Computed values

Crystal, Symmetry, Case, Theory, Calculated bandgap [eV], measured
rock-salt strontium selenide, -, -, DFT (PBE), 2.2, "optical gap = 3.73 eV (NaCl type, 300 K, absorption edge)"
zinc-blende BeS, F-43m, -, DFT (r2SCAN), 3.6, band gap = 5.5 eV
AlB2-type zirconium diboride, -, at 7.5 GPa, DFT (r2SCAN), 0.0, -
rhombohedral antimony, "R3̄m, rhombohedral", -, PBEsol+SOC, 0.0, Sb (amorphous): band gap = 0.1 eV